First-principles data

Mg5PrY2 in I4/mmm was studied in SOGGA (remark: another spin order may be lower), where its net moment equals 2.57 μB/formula unit.
Within r2SCAN, LaBiOSeS in P4/nmm is found to have a net moment of 0.00 μB/formula unit.
Within r2SCAN, Y2FeZnC in P4/mmm is found to have a net moment of 0.00 μB/formula unit.
LiScNiSi in F-43m was studied in PBE, where its net moment equals 0.00 μB/formula unit.
Within r2SCAN+U, CoGaF5 in C2/c is found to have a net moment of 0.00 μB/formula unit.
Within PBEsol+U, DyCoAl2 in Cmcm (remark: another spin order may be lower) is found to have a net moment of 5.16 μB/formula unit.
MnAg5 in Cmmm was studied in AM05 (remark: another spin order may be lower), where its net moment equals 4.29 μB/formula unit.
Within r2SCAN, Na4Cu3FeO8 in R-3m is found to have a net moment of 0.00 μB/formula unit.
Fe5Rh in C2/m was studied in optB86b-vdW, where its net moment equals 13.80 μB/formula unit.
Within r2SCAN, RhAs3 in Im-3 is found to have a net moment of 0.00 μB/formula unit.
Ni2TiRe2TeO14 in P-31c was studied in r2SCAN+U+rVV10, where its net moment equals 0.00 μB/formula unit.
CsSrCuF6 in Imma was studied in r2SCAN, where its net moment equals 0.00 μB/formula unit.